Calculated properties

vdW-DF predicts that NaAuSe₂ (C2/m) (remark: doubtful: it relaxed to a cell whose proportions differ from the given one's by over 8%) has a density of states within about 0.2 eV of the Fermi level of 0.175 states/eV per atom and a mean Fermi velocity of 4.919 10⁵ m/s.